Computed values

Calculations on hole transport in rock-salt caesium bromide with r²SCAN+SOC yield an absolute Seebeck coefficient S(T = 300 K) at doping level N = 1e+18 cm⁻³ of 760 uV/K, an absolute Seebeck coefficient S(T = 300 K) at doping level N = 1e+19 cm⁻³ of 562 uV/K, an absolute Seebeck coefficient S(T = 300 K) at doping level N = 1e+20 cm⁻³ of 364 uV/K and an absolute Seebeck coefficient S(T = 300 K) at doping level N = 1e+21 cm⁻³ of 170 uV/K.
With HSE06+SOC, we obtain for holes in Bi2MgO6 (space group P42/mnm) an absolute Seebeck coefficient S(T = 300 K) at doping level N = 1e+18 cm⁻³ of 554 uV/K, an absolute Seebeck coefficient S(T = 300 K) at doping level N = 1e+19 cm⁻³ of 357 uV/K and an absolute Seebeck coefficient S(T = 300 K) at doping level N = 1e+20 cm⁻³ of 173 uV/K.
With hybrid DFT (HSE06), we obtain for conduction-band electrons in TlDyTe2 (space group R-3m, No. 166) an absolute Seebeck coefficient S(T = 300 K) at doping level N = 1e+18 cm⁻³ of -602 uV/K, an absolute Seebeck coefficient S(T = 300 K) at doping level N = 1e+19 cm⁻³ of -404 uV/K, an absolute Seebeck coefficient S(T = 300 K) at doping level N = 1e+20 cm⁻³ of -211 uV/K and an absolute Seebeck coefficient S(T = 300 K) at doping level N = 1e+21 cm⁻³ of -55 uV/K.
With r²SCAN+SOC, we obtain for conduction-band electrons in LiSrAs (space group Pnma, No. 62) an absolute Seebeck coefficient S(T = 300 K) at doping level N = 1e+18 cm⁻³ of -450 uV/K, an absolute Seebeck coefficient S(T = 300 K) at doping level N = 1e+19 cm⁻³ of -259 uV/K, an absolute Seebeck coefficient S(T = 300 K) at doping level N = 1e+20 cm⁻³ of -123 uV/K and an absolute Seebeck coefficient S(T = 300 K) at doping level N = 1e+21 cm⁻³ of -48 uV/K.
With HSE06+SOC, we obtain for hole transport in In2AlSb3 (space group I-4m2, No. 119) an absolute Seebeck coefficient S(T = 300 K) at doping level N = 1e+18 cm⁻³ of 359 uV/K, an absolute Seebeck coefficient S(T = 300 K) at doping level N = 1e+19 cm⁻³ of 200 uV/K and an absolute Seebeck coefficient S(T = 300 K) at doping level N = 1e+20 cm⁻³ of 78 uV/K.
Calculations on hole transport in Ge5Te4S (space group Imm2, No. 44) with HSE06+SOC yield an absolute Seebeck coefficient S(T = 300 K) at doping level N = 1e+18 cm⁻³ of 337 uV/K, an absolute Seebeck coefficient S(T = 300 K) at doping level N = 1e+19 cm⁻³ of 176 uV/K, an absolute Seebeck coefficient S(T = 300 K) at doping level N = 1e+20 cm⁻³ of 76 uV/K and an absolute Seebeck coefficient S(T = 300 K) at doping level N = 1e+21 cm⁻³ of 34 uV/K.
With HSE06+SOC, we obtain for hole transport in CaCu2O2 (space group I41/amd, No. 141) an absolute Seebeck coefficient S(T = 300 K) at doping level N = 1e+18 cm⁻³ of 657 uV/K, an absolute Seebeck coefficient S(T = 300 K) at doping level N = 1e+19 cm⁻³ of 459 uV/K, an absolute Seebeck coefficient S(T = 300 K) at doping level N = 1e+20 cm⁻³ of 268 uV/K and an absolute Seebeck coefficient S(T = 300 K) at doping level N = 1e+21 cm⁻³ of 117 uV/K.
Calculations on hole transport in CrB-type strontium monogermanide with r²SCAN+SOC (remark: The undoped crystal's own electrons and holes change the coefficient by 10 μV/K or more up to 10²¹ per cm³ at 300 K, up to 10²¹ at 600 K and up to 10²¹ at 900 K, and the second set's often at heavier doping and lower temperature too. Those values, of which some even have their sign reversed, hang on the overlap, and on giving electrons and holes the same relaxation time. r2SCAN can close a real gap) yield an absolute Seebeck coefficient S(T = 300 K) at doping level N = 1e+18 cm⁻³ of -3 uV/K, an absolute Seebeck coefficient S(T = 300 K) at doping level N = 1e+19 cm⁻³ of -3 uV/K, an absolute Seebeck coefficient S(T = 300 K) at doping level N = 1e+20 cm⁻³ of -3 uV/K and an absolute Seebeck coefficient S(T = 300 K) at doping level N = 1e+21 cm⁻³ of -4 uV/K.
With HSE06+SOC, we obtain for conduction-band electrons in BaMg2Bi2 (space group P-3m1, No. 164) an absolute Seebeck coefficient S(T = 300 K) at doping level N = 1e+18 cm⁻³ of -432 uV/K, an absolute Seebeck coefficient S(T = 300 K) at doping level N = 1e+19 cm⁻³ of -276 uV/K, an absolute Seebeck coefficient S(T = 300 K) at doping level N = 1e+20 cm⁻³ of -134 uV/K and an absolute Seebeck coefficient S(T = 300 K) at doping level N = 1e+21 cm⁻³ of -37 uV/K.
With r²SCAN+SOC, we obtain for holes in MgHg3Se4 (space group P-43m) (remark: The undoped crystal's own electrons and holes change the coefficient by 10 μV/K or more up to 10¹⁸ per cm³ at 300 K, up to 10¹⁹ at 600 K and up to 10²⁰ at 900 K, and the second set's often at heavier doping and lower temperature too. Those values, of which some even have their sign reversed, hang on the gap, and on giving electrons and holes the same relaxation time. r2SCAN usually makes a gap too narrow. HSE06 gives these bands a gap of 0.65 eV) an absolute Seebeck coefficient S(T = 300 K) at doping level N = 1e+18 cm⁻³ of 503 uV/K, an absolute Seebeck coefficient S(T = 300 K) at doping level N = 1e+19 cm⁻³ of 327 uV/K, an absolute Seebeck coefficient S(T = 300 K) at doping level N = 1e+20 cm⁻³ of 150 uV/K and an absolute Seebeck coefficient S(T = 300 K) at doping level N = 1e+21 cm⁻³ of 57 uV/K.
With HSE06+SOC, we obtain for hole transport in SrBeF4 (strontium tetrafluoroberyllate) (space group P21/c, No. 14) (remark: The holes are so heavy that they may hop rather than move in bands, which the calculation assumes) an absolute Seebeck coefficient S(T = 300 K) at doping level N = 1e+18 cm⁻³ of 790 uV/K, an absolute Seebeck coefficient S(T = 300 K) at doping level N = 1e+19 cm⁻³ of 592 uV/K, an absolute Seebeck coefficient S(T = 300 K) at doping level N = 1e+20 cm⁻³ of 394 uV/K and an absolute Seebeck coefficient S(T = 300 K) at doping level N = 1e+21 cm⁻³ of 198 uV/K.
With HSE06+SOC, we obtain for conduction-band electrons in AgAuS (space group P21/m, No. 11) an absolute Seebeck coefficient S(T = 300 K) at doping level N = 1e+18 cm⁻³ of -300 uV/K, an absolute Seebeck coefficient S(T = 300 K) at doping level N = 1e+19 cm⁻³ of -127 uV/K and an absolute Seebeck coefficient S(T = 300 K) at doping level N = 1e+20 cm⁻³ of -35 uV/K.
With r²SCAN+SOC, we obtain for hole transport in Li3LaBi2 (space group P-3m1, No. 164) (remark: The undoped crystal's own electrons and holes change the coefficient by 10 μV/K or more up to 10¹⁹ per cm³ at 300 K, up to 10²⁰ at 600 K and up to 10²⁰ at 900 K, and the second set's often at heavier doping and lower temperature too. Those values, of which some even have their sign reversed, hang on the overlap, and on giving electrons and holes the same relaxation time. r2SCAN can close a real gap. HSE06 gives these bands no gap) an absolute Seebeck coefficient S(T = 300 K) at doping level N = 1e+18 cm⁻³ of -25 uV/K, an absolute Seebeck coefficient S(T = 300 K) at doping level N = 1e+19 cm⁻³ of 31 uV/K, an absolute Seebeck coefficient S(T = 300 K) at doping level N = 1e+20 cm⁻³ of 80 uV/K and an absolute Seebeck coefficient S(T = 300 K) at doping level N = 1e+21 cm⁻³ of 27 uV/K.
With r²SCAN+SOC, we obtain for conduction-band electrons in ZnAlON (space group Pca21, No. 29) an absolute Seebeck coefficient S(T = 300 K) at doping level N = 1e+18 cm⁻³ of -343 uV/K, an absolute Seebeck coefficient S(T = 300 K) at doping level N = 1e+19 cm⁻³ of -160 uV/K and an absolute Seebeck coefficient S(T = 300 K) at doping level N = 1e+20 cm⁻³ of -45 uV/K.
Calculations on conduction-band electrons in HfS3 (hafnium trisulphide) (space group Cmcm, No. 63) with r²SCAN+SOC yield an absolute Seebeck coefficient S(T = 300 K) at doping level N = 1e+18 cm⁻³ of -505 uV/K, an absolute Seebeck coefficient S(T = 300 K) at doping level N = 1e+19 cm⁻³ of -309 uV/K, an absolute Seebeck coefficient S(T = 300 K) at doping level N = 1e+20 cm⁻³ of -130 uV/K and an absolute Seebeck coefficient S(T = 300 K) at doping level N = 1e+21 cm⁻³ of -49 uV/K.
Calculations on hole transport in K2ZnF4 (dipotassium tetrafluorozincate) (space group I4/mmm, No. 139) with r²SCAN+SOC yield an absolute Seebeck coefficient S(T = 300 K) at doping level N = 1e+18 cm⁻³ of 593 uV/K, an absolute Seebeck coefficient S(T = 300 K) at doping level N = 1e+19 cm⁻³ of 395 uV/K, an absolute Seebeck coefficient S(T = 300 K) at doping level N = 1e+20 cm⁻³ of 197 uV/K and an absolute Seebeck coefficient S(T = 300 K) at doping level N = 1e+21 cm⁻³ of 57 uV/K.